Crystal & Space group & System & Theory & Remark & Result \\
\hline
HfO2 & Pca2_1, #29 & N_{O}–N_{O} center & HSE06 & N_O–N_O(+4) may not be converged & magnetic moment (q = +4) 0 μ_B \\
ordered Hf0.5Zr0.5O2 & Pc, #7 & Al_{Zr}–Ti_{Hf} center, an ordered alloy & HSE06 & - & magnetic moment (q = 0) 1 μ_B; magnetic moment (q = -1) 0 μ_B; magnetic moment (q = -2) 1 μ_B; magnetic moment (q = -3) 2 μ_B \\
diamond cubic Si & Fd-3m & S on Si's site next to interstitial O & HSE06 & - & magnetic moment (q = +2) 0 μ_B; magnetic moment (q = +1) 1 μ_B; magnetic moment (q = 0) 0 μ_B \\
β-Ga2O3 & - & Ge_{Ga}–Sn_{Ga} center & HSE06 & - & magnetic moment (q = +2) 0 μ_B \\
wurtzite GaN & P6_3mc, #186 & Al_{Ga}–Cd_{Ga} center & HSE06 & - & magnetic moment (q = 0) 1 μ_B; magnetic moment (q = -1) 0 μ_B \\
sapphire (Al2O3) & - & H_{i} & HSE06 & - & magnetic moment (q = +1) 0 μ_B; magnetic moment (q = -1) 0 μ_B \\